Computed values

| Compound | Symmetry | Functional | Result |
|---|---|---|---|
| SrCa3O4 | Pm-3m | DFT-PBEsol | highest zone-centre vibration of the computed cell 398.6 cm⁻¹; energy of mixing from SrO and CaO in the Fm-3m structure 41.81 meV/atom |
| monoclinic Hf₂TiGeO₈ | #3 | DFT-PBEsol | highest zone-centre vibration of the computed cell 820.1 cm⁻¹; energy of mixing from HfTiO4 and HfGeO4 in the P2/c structure -4.223 meV/atom |